According to HSE, Ag2BaGeS4 [I-42m] has a calculated least direct gap of 2.23 eV and a density of 4.80 g/cm³. As measured, it has a density of 4.898 g/cm³ (tetragonal, calculated from X-ray cell). At the r²SCAN level, monoclinic MnLi<sub>2</sub>S<sub>3</sub> [C2/m, No. 12] shows a calculated least direct gap of 1.12 eV. At the HSE level, rhombohedral AuYO<sub>2</sub> [R-3m, No. 166] shows a calculated least direct gap of 3.58 eV. At the HSE level, K2BaWO5 [Imm2] shows a calculated least direct gap of 4.49 eV. According to r²SCAN, monoclinic PtZnLu<sub>2</sub>O<sub>6</sub> [P2<sub>1</sub>/c, No. 14] has a calculated least direct gap of 2.36 eV. At the HSE level, tetragonal MgThAsN [P4/nmm, No. 129] shows a calculated least direct gap of 1.76 eV. At the HSE06+D3 level, rhombohedral GaGeS [R-3m, No. 166] shows a calculated least direct gap of 0.78 eV, a density of 4.48 g/cm³ and an energy above competing phases of 59 meV/atom. According to r²SCAN, monoclinic Fe<sub>3</sub>Na<sub>2</sub>O<sub>8</sub> [C2/m, No. 12] has a calculated least direct gap of 0.32 eV.